SrMg2Pd in Cmcm, La-on-Sr substitution (La_Sr), on 1 of 8 sublattice sites by DFT-r2SCAN → mean distance from the doped site to its 13 nearest neighbours 3.469 Å, change in volume per atom -1.145 %